{"formula": "EuSn2P2 (europium tin phosphide)", "sg": "R-3m", "case": "151Eu Mössbauer spectroscopy", "xc": "r2SCAN+rVV10", "Eu IS vs. EuF3 [mm/s]": -9.7, "Eu Mössbauer quadrupole coupling constant e²qQ [mm/s]": 3.39, "main component V_zz of the EFG tensor at Eu [×10²¹ V/m²]": 2.70, "EFG asymmetry parameter η at the Eu site": 0.00}
{"formula": "KEuHgBi", "sg": "F-43m", "case": "151Eu Mössbauer spectrum", "xc": "r2SCAN+rVV10", "Eu IS vs. EuF3 [mm/s]": -10.3, "Eu Mössbauer quadrupole coupling constant e²qQ [mm/s]": 0.00}
{"formula": "BaEuI2F2", "sg": "P4mm", "case": "151Eu Mössbauer spectroscopy", "xc": "r2SCAN+rVV10", "Eu IS vs. EuF3 [mm/s]": -14.9, "Eu Mössbauer quadrupole coupling constant e²qQ [mm/s]": 14.02, "main component V_zz of the EFG tensor at Eu [×10²¹ V/m²]": 11.2, "EFG asymmetry parameter η at the Eu site": 0.00}